Ni9Sn (P-3m1) | r²SCAN | volume: 11 Å³ per atom
ordered SiSe0.5S1.5 (Cm, no. 8), Se vacancy | r²SCAN+rVV10 with HSE06 band edges | ZPL (h⁺ capture at q = -1): 3.20 eV | average phonon energy ⟨ħω⟩ for hole trapping at a defect of charge -1: 33 meV | Eem (radiative h⁺ capture, initial charge -1): 2.50 eV
FeCo5 (P4/mmm) | r²SCAN | enthalpy of formation: -0.1 eV atom⁻¹
PdAu4Ag (F-43m, no. 216) | HSE06 | theoretical Eg: 0.0 eV
BeZn3S4 (P-43m, no. 215), [001] axis strained by +1.6%, remaining dimensions unchanged | r²SCAN | E(ε) − E(0): 1.709 meV per atom | uniaxial stress (tension positive): 1.868 GPa
RuSe2 (Pa-3, no. 205) | HSE06 | theoretical Eg: 1.3 eV [measured: optical gap = 1.0 eV (pyrite, polycrystal)]
Cu2AsPO7 (Cm, no. 8) | r²SCAN | formation energy relative to the convex hull: 8 meV per atom | crystal binding energy relative to isolated atoms: 4.54 eV atom⁻¹ | D_calc: 4.49 g/cc
LaAgO3 (Ama2, no. 40) | PBEsol (remark: without LO-TO splitting) | highest optical phonon frequency at Γ: 614 1/cm
NiRh3Ge (Cmcm, no. 63) | r²SCAN | Ge quadrupolar coupling magnitude: 10.2 MHz | highest NQR transition frequency for Ge: 1.56 MHz
Zr2AlSn (P21/m, no. 11), 119Sn Mössbauer spectrum | r²SCAN | isomer shift at Sn nuclei (CaSnO3 or SnO2 standard): 1.67 mm/s | Sn Mössbauer ΔEQ: 0.22 mm/s | EFG Vzz (Sn): -2.59 ×10²¹ V/m² | ηQ(Sn): 0.53
Hf2ON2 (I4/mmm, no. 139), O vacancy, at the chemical potential limit most favorable to the defect | r²SCAN with HSE06 band edges (remark: further charges may be stable) | ΔHf (EF = E_VBM + Eg/2): 2.27 eV
Y6TaO12 (R-3, no. 148) | r²SCAN | enthalpy of formation: -3.7 eV atom⁻¹
a-Ge40S21Te21Se18 | r²SCAN+rVV10 (remark: a learned potential made the glass; this method failed its lab check; its conductivities tend to be low) | diffuson thermal conductivity (Allen-Feldman) at 300 K: 0.172 W m⁻¹ K⁻¹ | thermal diffusivity at 300 K: 0.126 mm²/s
ZnGa2Te3Se (P1, no. 1), electrons in the conduction band | HSE06+SOC | Seebeck coefficient (1e+18 cm⁻³ doping, 600 K): -424 μV/K | Seebeck coefficient (1e+19 cm⁻³ doping, 600 K): -240 μV/K | Seebeck coefficient (1e+20 cm⁻³ doping, 600 K): -130 μV/K | Seebeck coefficient (1e+21 cm⁻³ doping, 600 K): -67 μV/K
AlVO3 (R-3, no. 148) | the spin-polarised Bethe-Salpeter equation (on G0W0's levels from HSE06) | lowest crystal-field (d-d) exciton energy calculated with the BSE: 0.15 eV
C13H23N3O3 (P1) | r²SCAN+rVV10 | average Bader volume of C: 7.6 Å^3 | average Bader volume of H: 6.2 Å^3 | average Bader volume of O: 17.2 Å^3 | average Bader volume of N: 13.1 Å^3